crystal & symmetry & method & result \\
\hline
BiCdS2Br & C2/m & r²SCAN & average phonon frequency of the Bi atoms 74 1/cm; average phonon frequency of the Cd atoms 90 1/cm; average phonon frequency of the S atoms 224 1/cm; average phonon frequency of the Br atoms 92 1/cm \\
TbNbO4 & C2/c & r²SCAN & average phonon frequency of the Tb atoms 138 1/cm; average phonon frequency of the Nb atoms 265 1/cm; average phonon frequency of the O atoms 442 1/cm \\
Nd2MgSnO6 & P21/c & r²SCAN & average phonon frequency of the Nd atoms 138 1/cm; average phonon frequency of the Mg atoms 333 1/cm; average phonon frequency of the Sn atoms 224 1/cm; average phonon frequency of the O atoms 413 1/cm \\
Mg$_{2}$V$_{2}$O$_{7}$ & C2/m, monoclinic & r²SCAN & average phonon frequency of the Mg atoms 286 1/cm; average phonon frequency of the V atoms 403 1/cm; average phonon frequency of the O atoms 438 1/cm \\
GdBi$_{2}$O$_{4}$Cl & P4/mmm, tetragonal & r²SCAN & average phonon frequency of the Gd atoms 132 1/cm; average phonon frequency of the Bi atoms 114 1/cm; average phonon frequency of the O atoms 389 1/cm; average phonon frequency of the Cl atoms 113 1/cm \\
BiSbS$_{3}$ & Pnma, orthorhombic & r2SCAN+rVV10 & average phonon frequency of the Bi atoms 75 1/cm; average phonon frequency of the Sb atoms 101 1/cm; average phonon frequency of the S atoms 212 1/cm \\
HfSnS$_{4}$ & P2/m, monoclinic & r2SCAN+rVV10 & average phonon frequency of the Hf atoms 97 1/cm; average phonon frequency of the Sn atoms 129 1/cm; average phonon frequency of the S atoms 249 1/cm \\
RhP$_{3}$ & Im$\bar{3}$, cubic & r²SCAN & average phonon frequency of the Rh atoms 216 1/cm; average phonon frequency of the P atoms 346 1/cm \\
ScIr$_{3}$Si$_{7}$ & R$\bar{3}$c, rhombohedral & r²SCAN & average phonon frequency ⟨ω⟩ 261 1/cm; equivalent Debye temperature for the first phonon frequency moment 501 K; largest phonon DOS gap 47 1/cm; zero-point vibrational energy 48.6 meV per atom; isochoric specific heat capacity (298 K) 0.289 J g⁻¹ K⁻¹ \\
Lu6Ge4O17 & P2/c & r²SCAN & average phonon frequency of the Lu atoms 135 1/cm; average phonon frequency of the Ge atoms 309 1/cm; average phonon frequency of the O atoms 458 1/cm \\
AuBa2F2Te2 & P-4m2 & r2SCAN+rVV10 & average phonon frequency of the Ba atoms 91 1/cm; average phonon frequency of the Au atoms 72 1/cm; average phonon frequency of the Te atoms 98 1/cm; average phonon frequency of the F atoms 208 1/cm \\
BaSrSiO4 & P212121 & r²SCAN & average phonon frequency of the Ba atoms 105 1/cm; average phonon frequency of the Sr atoms 139 1/cm; average phonon frequency of the Si atoms 590 1/cm; average phonon frequency of the O atoms 426 1/cm \\
BaIrTeO$_{6}$ & P312, trigonal & r²SCAN & average phonon frequency of the Ba atoms 93 1/cm; average phonon frequency of the Ir atoms 190 1/cm; average phonon frequency of the Te atoms 242 1/cm; average phonon frequency of the O atoms 446 1/cm \\
Ga$_{2}$TeS$_{2}$ & Cc, monoclinic & r2SCAN+rVV10 & average phonon frequency of the Ga atoms 173 1/cm; average phonon frequency of the Te atoms 117 1/cm; average phonon frequency of the S atoms 244 1/cm \\
MgFe$_{2}$O$_{5}$ & Cmcm, orthorhombic & r2SCAN+U & average phonon frequency of the Mg atoms 323 1/cm; average phonon frequency of the Fe atoms 286 1/cm; average phonon frequency of the O atoms 417 1/cm \\
Ge$_{3}$N$_{4}$ & I$\bar{4}$3d, cubic & r²SCAN & average phonon frequency of the Ge atoms 286 1/cm; average phonon frequency of the N atoms 618 1/cm \\
V$_{3}$Sb$_{2}$ & C2/m, monoclinic & r²SCAN & average phonon frequency of the V atoms 208 1/cm; average phonon frequency of the Sb atoms 131 1/cm \\
Ag$_{2}$BiAlS$_{4}$ & Pmn2$_{1}$, orthorhombic & r²SCAN & average phonon frequency of the Ag atoms 66 1/cm; average phonon frequency of the Bi atoms 73 1/cm; average phonon frequency of the Al atoms 324 1/cm; average phonon frequency of the S atoms 234 1/cm \\